Calculated properties

r2SCAN predicts that Ag2BeSnS4 (I-42m) (at 300 K) has a phonon frequency below which 50% of the heat is carried of 44 cm^-1 and a phonon frequency below which 90% of the heat is carried of 204 cm^-1.

HSE06 gives the rubidium lead protactinium oxide Rb4PbPa3O12 (Im-3m, no. 229) a calculated spin-resolved band gap (one channel) of 3.19 eV.

N12 predicts that sphalerite-type CdSe (-3% uniaxial strain along [110]) has a lowest ω_opt(Γ) (< 0 if imaginary) of 162.6 cm^-1.

r2SCAN predicts that HfZrPd3 (C2/m) has an unscreened plasma frequency of 3.55 eV, a Fermi velocity v_F (rms) of 3.72 ×10⁵ m/s, a figure of merit ρ_0λ of 16.2 ×10⁻¹⁶ Ω m², a minimum unscreened plasma frequency of 2.75 eV, a maximum plasma energy ħω_p of 3.95 eV and a ρ × λ (best axis) of 12.3 ×10⁻¹⁶ Ω m².

r2SCAN gives Y2Ir2O7 (Fd-3m) a SOC-corrected cohesive energy of 6.04 eV/atom.

rev-vdW-DF2 gives In1 Sb1 Te3 (R3m, no. 160) a monolayer ionization potential of 5.242 eV, an areal magnetization of an isolated monolayer of 0 μB per nm², a calculated ΔE (lowest direct gap − fundamental gap, free-standing 1L) of 0.69 eV and a calculated E_g(monolayer) − E_g(bulk) of 0.29 eV.

HSE06 gives nickel at the bismuth position in barium bismuth oxide BaBi2O4 (C2/m, no. 12) (site 4i at 0.43 0 0.74) a donor level (0/+) above E_v of 0.68 eV, a donor level (0/+) below E_c of 3.04 eV, an acceptor level (-/0) above E_v of 1.56 eV and an acceptor level (-/0) below E_c of 2.16 eV.

r2SCAN+rVV10 with HSE06 band edges gives TbMg(100) (Pm-3m)/La2Si2O7(011) (P2_1/c) (remark: this method failed a lab check: a barrier's change between two metals on one substrate; 4f levels left out) an electron barrier height of 1.67 eV and a hole barrier height of 5.28 eV.

r2SCAN-L gives the lithium lanthanum arsenide Li3LaAs2 (P-3m1, no. 164) a cell volume per atom of 19.1 Å^3/atom.

r2SCAN gives Bi1 F1 Mo1 O4 (C2/m, no. 12) an electron density-of-states effective mass of 3.3 mₑ, a CB effective density of states at room temperature of 1.5e+20 cm^-3, a spacing of the two lowest CBs of 0.32 eV, a valence-band hole effective mass of 1.5 mₑ, a density of states effective mass of holes of 2.3 mₑ and a N_V (300 K) of 8.8e+19 cm^-3.

r2SCAN gives the yttrium rhodium boride Y2RhB6 (Pbam, no. 55) a partial DOS of Y 4d states at E_F per eV and Y atom of 0.53, a partial DOS of Rh 4d states at E_F per eV and Rh atom of 0.97 and a partial DOS of B 2p states at E_F per eV and B atom of 0.17.

r2SCAN+rVV10 gives intermetallic Ba8Pd3Pt (R-3m, no. 166) an E_exfol of 33.1 meV/Å², an exfoliation energy E_exf of 200 meV atom⁻¹, a single-layer electronic density of states at the Fermi energy of 1.18 per eV per atom, a work function of the layer of 2.37 eV and a monolayer thickness excluding van der Waals radii of 3.32 Å.

r2SCAN+rVV10 predicts that the strontium lanthanum telluride SrLa5Te8 (I-4, no. 82) has a mean atoms-in-molecules (AIM) basin volume for Sr of 19.6 Å3, a mean atoms-in-molecules (AIM) basin volume for La of 23.4 Å3 and a mean atoms-in-molecules (AIM) basin volume for Te of 40.0 Å3.

In the lab, CaTe (Fm-3m) shows a formation enthalpy of -263.6 kJ/mol (B1, 298.15 K). r2SCAN gives rock-salt CaTe a formation enthalpy of -1.92 eV/atom.

LDA predicts that the magnesium cadmium zinc oxide MgCdZn2O4 (Amm2, no. 38) has a formation enthalpy of -1.72 eV/atom.

r2SCAN gives Hf26Nb2Mo4C19N13 (P4/mmm) a formation enthalpy of -1.31 eV/atom.